With HSEsol, we obtain for ZrMoO4 (I41/amd) a unit-cell volume of 243.1 Å³ and a number of atoms in the cell of 24.

Calculations on monoclinic NaLiCO3 (C2/m) with MACE-MPA-0 (machine-learned potential) yield a unit-cell volume (24 atoms) of 279.3 Å³ and a volume per atom of 11.64 Å³.

Calculations on orthorhombic LaMn2Ge2 (Fmmm) with PET-OMat-S (machine-learned potential) yield a unit-cell volume (20 atoms) of 365.0 Å³ and a volume per atom of 18.25 Å³.

Calculations on γ-TiAl with DFT (PBE) yield a unit-cell volume of 32.42 Å³, a number of atoms in the cell of 2 and a volume per atom of 16.21 Å³.

Calculations on monoclinic Ca2CdBi2 (Pm) with r²SCAN+rVV10 yield a unit-cell volume of 1381 Å³ and a number of formula units Z of 9.

Calculations on orthorhombic DyCrSe3 (Pnma) with DFT (PBE) yield a unit-cell volume (Z = 4) of 429.0 Å³.

Calculations on tetragonal Co3Ge2 (P4/mmm) with r2SCAN meta-GGA yield a unit-cell volume (10 atoms) of 119.4 Å³ and a volume per atom of 11.94 Å³.

Calculations on NaInO2 (P63/mmc) with BEEF-vdW yield a unit-cell volume of 105.4 Å³ and a number of formula units Z of 2.

Calculations on tetragonal MnAl2Te4 (I-42m) with HSE06 hybrid DFT yield a unit-cell volume (Z = 2) of 449.4 Å³.

With r2SCAN meta-GGA, we obtain for NaZnN (F-43m) a unit-cell volume of 146.6 Å³, a number of formula units Z of 4 and a volume per atom of 12.22 Å³.

Calculations on hexagonal Na3As (P6_3/mmc) with DFT (PBEsol) yield a unit-cell volume of 196.3 Å³ and a number of atoms in the cell of 8.

With PBE0, we obtain for zinc-blende ZnS (F-43m) a unit-cell volume of 159.3 Å³, a number of formula units Z of 4 and a volume per atom of 19.91 Å³.

With DFT (PBEsol), we obtain for NbW3C4 (Fmm2) a unit-cell volume of 336.7 Å³ and a number of formula units Z of 4.

Calculations on Sr3HfO5 (P4/nmm) with r2SCAN meta-GGA yield a unit-cell volume (18 atoms) of 329.4 Å³ and a volume per atom of 18.30 Å³.

With DFT (PBEsol), we obtain for cubic Zn4TeS3 (P-43m) a unit-cell volume of 168.9 Å³ and a number of formula units Z of 1.

Calculations on monoclinic InScCl6 (C2) with r²SCAN+D3(BJ) yield a unit-cell volume of 417.9 Å³, a number of atoms in the cell of 16 and a volume per atom of 26.12 Å³.

With PET-OMAD-S (machine-learned potential), we obtain for cubic Zr3In (Pm-3n) a unit-cell volume (8 atoms) of 173.0 Å³.

With r2SCAN meta-GGA, we obtain for tetragonal NaMgIrH6 (P4/nmm) a unit-cell volume of 163.3 Å³ and a number of formula units Z of 2.

Calculations on hexagonal Nb3GaC2 (P6_3/mmc) with PET-OMAD-S (machine-learned potential) yield a unit-cell volume of 157.8 Å³ and a number of formula units Z of 2.

Calculations on Hf3InN (Pm-3m) with DFT (PBEsol) yield a unit-cell volume (5 atoms) of 86.47 Å³.

Calculations on Pb2FeVO6 (Cm) with r²SCAN+U yield a unit-cell volume of 264.2 Å³ and a number of formula units Z of 2.

Calculations on In3CdBi (P21/m) with SevenNet-l3i5 (machine-learned potential) (remark: doubtful: it relaxed to a cell whose proportions differ from the given one's by over 8%) yield a unit-cell volume of 286.1 Å³ and a number of formula units Z of 2.

Calculations on BaSi6ON8 (Imm2) with r2SCAN meta-GGA yield a unit-cell volume (32 atoms) of 382.1 Å³.

Calculations on hexagonal TlBr (P-6m2) with vdW-DF-cx yield a unit-cell volume of 70.34 Å³ and a number of formula units Z of 1.